{"formula": "Si1 Te3 Y1", "sg": "P-31m, trigonal", "case": "ultrathin sheet, 2-layer-thick film", "xc": "HISS", "CBM depth below vacuum [eV]": 4.59}
{"formula": "As1 Au1 O3 (100) surface", "sg": "C2/m, monoclinic", "case": "film thickness 9.7 Å", "xc": "HSE06", "CBM depth below vacuum [eV]": 5.33}
{"formula": "francium palladium hydride (Fr2PdH6)", "sg": "Fm-3m, cubic", "case": "(110) surface plane, film thickness 6.4 Å", "xc": "PBEsol", "CBM depth below vacuum [eV]": 1.35}
{"formula": "Bi5Nb3O15", "sg": "Pnc2", "case": "(100) surface, ending in half a plane of Bi over O, from the bulk band edges", "xc": "HSE06", "CBM depth below vacuum [eV]": 3.49}
{"formula": "Cd1 Mg2 S2 Se1 (010) surface", "sg": "Cmc21, orthorhombic", "case": "film thickness 10.7 Å", "xc": "r²SCAN", "CBM depth below vacuum [eV]": 3.49}
{"formula": "B2 Cl1 La1 O4 (001) surface", "sg": "P-1, triclinic", "case": "Cl-terminated, with La beneath, from the bulk band edges", "xc": "HSE06", "CBM depth below vacuum [eV]": 2.26}
{"formula": "Ag2 Ge1 S3 (010) surface", "sg": "Cmc21, orthorhombic", "case": "Ag2S-terminated, with Ge beneath, from the bulk band edges", "xc": "HSE06", "CBM depth below vacuum [eV]": 4.58}
{"formula": "TlAl(SO4)2", "sg": "P-3m1", "case": "(01-12) surface, ending in O over O, S, 2 O, O, TlAl, O and S, from the bulk band edges", "xc": "r²SCAN", "CBM depth below vacuum [eV]": 2.17}
{"formula": "strontium metasilicate (001) surface", "sg": "P212121, orthorhombic", "case": "O-terminated, with Sr beneath, from the bulk band edges", "xc": "HSE06", "CBM depth below vacuum [eV]": 0.35}
{"formula": "copper manganese oxide (Cu2Mn3O8)", "sg": "C2/m, monoclinic", "case": "(31-1) surface plane, O-terminated, with MnO2 beneath, from the bulk band edges", "xc": "r²SCAN+U", "CBM depth below vacuum [eV]": 5.82}
{"formula": "orthorhombic lead zirconium oxide (010) surface", "case": "terminated by a half-occupied layer of O, with O beneath, from the bulk band edges", "xc": "r²SCAN", "CBM depth below vacuum [eV]": 2.60}
{"formula": "bismuth indium molybdenum oxide (Bi3InMo2O12)", "sg": "C2/c, monoclinic", "case": "(100) surface plane, O-terminated, with O and Mo beneath, from the bulk band edges", "xc": "r²SCAN", "CBM depth below vacuum [eV]": 3.96}
{"formula": "O5 Pd1 Te2 (110) surface", "sg": "C2/c, monoclinic", "case": "terminated by Te (out of TeO2), with O, 2 O (out of TeO2) and Te beneath, from the bulk band edges", "xc": "HSE06", "CBM depth below vacuum [eV]": 2.90}
{"formula": "Pt3 Se7 Te1 Ti1", "sg": "Cm, monoclinic", "case": "ultrathin sheet, 2-layer-thick film", "xc": "TASK", "remark": "doubtful", "CBM depth below vacuum [eV]": 5.15}
{"formula": "half-Heusler TmNiBi (110) surface", "case": "TmNiBi-terminated, with TmNiBi beneath, from the bulk band edges", "xc": "r²SCAN", "remark": "4f levels left out", "CBM depth below vacuum [eV]": 3.39}
{"formula": "F2 O3 Te2 (1-10) surface", "sg": "P-1, triclinic", "case": "O-terminated, with O and TeF beneath, from the bulk band edges", "xc": "HSE06", "CBM depth below vacuum [eV]": 2.56}